compound  symmetry  theory  result
trigonal AlSe$_6$WY  P312  PBEsol  volume of the conventional unit cell (9 atoms) 214.3 Å³; volume per atom 23.81 Å³
Ti2OsPt  I4/mmm  PBE  volume of the conventional unit cell 122.7 Å³; number of atoms in the cell 8